Task: estimate the GGA-PBEsol result for cubic BaGeSi [P2$_{1}$3].
Answer: volume of the unit cell (12 atoms) 313.5 Å³

Q: What does GGA-PBEsol give for trigonal Au$_{2}$CuSc$_{3}$ [P$\bar{3}$m1]?
A: The volume of the conventional unit cell (12 atoms) is 218.5 Å³.

Task: estimate the GGA-PBEsol result for orthorhombic Cd$_{8}$S$_{5}$SeTe$_{2}$ [Pmm2].
Answer: unit-cell volume 438.9 Å³ and number of formula units Z 1

Q: What does r²SCAN+rVV10 give for orthorhombic Ba$_{4}$OP$_{2}$ [Cmce]?
A: The unit cell volume (28 atoms) is 878.9 Å³.

Q: What does r²SCAN give for orthorhombic La$_{4}$Pd$_{3}$Zn [Pmm2]?
A: The unit-cell volume (Z = 1) is 209.3 Å³.

Q: What does SevenNet-0 (machine-learned potential) give for YLuO3 [P3m1]?
A: The conventional cell volume is 66.59 Å³ and the number of formula units Z is 1.

Q: What does PET-OMat-S (machine-learned potential) give for rhombohedral O$_{3}$ScY [R$\bar{3}$c]?
A: The conventional cell volume (hexagonal axes, 30 atoms) is 382.6 Å³.

Q: What does r²SCAN give for cubic Al$_{3}$Mo [Pm$\bar{3}$m]?
A: The unit cell volume (4 atoms) is 60.37 Å³.

Q: What does PET-MAD-S 1.6 (machine-learned potential) give for BeAgAuGeS4 [I-4]?
A: The unit cell volume (Z = 2) is 312.2 Å³.

Q: What does r²SCAN give for tetragonal CN$_{2}$Nb$_{2}$V [I4/mmm]?
A: The unit cell volume is 124.9 Å³ and the number of atoms in the cell is 12.

Task: estimate the TM result for HgMg3Se4 [Amm2].
Answer: cell volume 426.8 Å³ and number of formula units Z 2

Task: estimate the vdW-DF2 result for zircon-type CaCrO$_{4}$.
Answer: cell volume V 348.9 Å³ and number of atoms in the cell 24

Q: What does r²SCAN give for Gd2CuO4 [I4/mmm]?
A: The conventional cell volume is 178.6 Å³, the number of atoms in the cell is 14 and the volume per atom is 12.76 Å³.

Q: What does PET-OMat-S (machine-learned potential) give for rhombohedral Mn$_{3}$N$_{2}$ [R$\bar{3}$c]?
A: The volume of the conventional unit cell (hexagonal axes) is 276.4 Å³, the number of formula units Z is 6 and the volume per atom is 9.213 Å³.

Task: estimate the PET-OMat-S (machine-learned potential) result for Cu4MoSO10 [Cm].
Answer: cell volume V (Z = 2) 424.3 Å³

Task: estimate the r²SCAN result for monoclinic As$_{2}$GeSr$_{2}$ [P2$_{1}$/c].
Answer: unit cell volume 559.4 Å³, number of atoms in the cell 20 and volume per atom 27.97 Å³

Task: estimate the r²SCAN+rVV10 result for cubic As$_{4}$Si$_{3}$ [P$\bar{4}$3m].
Answer: volume of the conventional unit cell 149.5 Å³ and number of atoms in the cell 7

Q: What does r²SCAN give for BaNiAl4 [Pmma]?
A: The cell volume V is 248.4 Å³ and the number of formula units Z is 2.

Task: estimate the r²SCAN+U result for cubic ordered BaHf$_{0.5}$Ti$_{0.5}$O$_{3}$ [Fm$\bar{3}$m].
Answer: unit-cell volume (40 atoms) 544.8 Å³ and volume per atom 13.62 Å³

Q: What does GGA-PBEsol give for orthorhombic Cr$_{5}$NiRhV [Pmm2]?
A: The volume of the conventional unit cell (8 atoms) is 93.54 Å³ and the volume per atom is 11.69 Å³.

Task: estimate the HSE result for LaSc2In3Te6 [Cm].
Answer: unit cell volume 805.7 Å³ and number of atoms in the cell 24

Q: What does r²SCAN give for GdThGe4 [P6/mmm, hexagonal]?
A: The unit-cell volume is 133.6 Å³, the number of atoms in the cell is 6 and the volume per atom is 22.26 Å³.

Task: estimate the HSE result for tetragonal Au$_{2}$BaCdGa [I$\bar{4}$m2].
Answer: unit cell volume (10 atoms) 249.9 Å³

Task: estimate the GGA-PBEsol result for CuPt-ordered AsGa$_{2}$Sb [R3m].
Answer: conventional cell volume (hexagonal axes) 309.4 Å³, number of formula units Z 3 and volume per atom 25.79 Å³

Task: estimate the r²SCAN result for tetragonal ordered Cs$_{0.5}$Rb$_{1.5}$O [P$\bar{4}$m2].
Answer: unit cell volume 161.9 Å³ and number of atoms in the cell 6

Q: What does PET-OMat-S (machine-learned potential) give for orthorhombic ClO$_{2}$PbSb [Cmcm]?
A: The unit-cell volume is 392.2 Å³ and the number of formula units Z is 4.

Q: What does GGA-PBEsol give for AuCuGa [P3m1]?
A: The unit cell volume is 44.13 Å³ and the number of atoms in the cell is 3.

Q: What does GGA-PBEsol give for tetragonal LaRu$_{12}$ [I4/mmm]?
A: The conventional cell volume (Z = 2) is 389.8 Å³ and the volume per atom is 14.99 Å³.

Q: What does rev-vdW-DF2 give for hexagonal Fe$_{3}$PbSn$_{2}$ [P6/mmm] (remark: not the ground state)?
A: The unit cell volume is 108.4 Å³ and the number of atoms in the cell is 6.

Q: What does r²SCAN+rVV10 give for rhombohedral CaY [R$\bar{3}$m]?
A: The unit cell volume (hexagonal axes) is 443.5 Å³, the number of atoms in the cell is 12 and the volume per atom is 36.96 Å³.

Task: estimate the r²SCAN+U result for FeRhF6 [R-3].
Answer: conventional cell volume (hexagonal axes, Z = 3) 290.6 Å³ and volume per atom 12.11 Å³

Q: What does EAM (force field) give for orthorhombic Pt$_{3}$Ti$_{5}$ [Cmmm]?
A: The cell volume V (Z = 2) is 263.7 Å³ and the volume per atom is 16.48 Å³.